Simulation summary

At the r2SCAN shifted to the HSE06 gap level, N6 Sc1 Y5 in #12 shows a refractive index at 589 nm (at 54° from a) of 3.09, a refractive index at 589 nm (along b) of 3.12 and a refractive index at 589 nm (at 34° from c) of 3.15.
According to r2SCAN+rVV10 shifted to the HSE06 gap, La3CuSiSe7 in P63 has a refractive index at 589 nm (across c) of 2.97 and a refractive index at 589 nm (along c) of 2.85.
At the r2SCAN shifted to the HSE06 gap level, Hf1 Na2 S2 Se1 in #12 shows a refractive index at 589 nm (at 7° from c) of 2.43, a refractive index at 589 nm (along b) of 2.61 and a refractive index at 589 nm (nearly perpendicular to the bc plane) of 2.61.
According to r2SCAN+rVV10 shifted to the HSE06 gap, SrSb2S4 in Cc has a refractive index at 589 nm (at 56° from c) of 3.12, a refractive index at 589 nm (along b) of 3.22 and a refractive index at 589 nm (at 22° from a) of 3.34.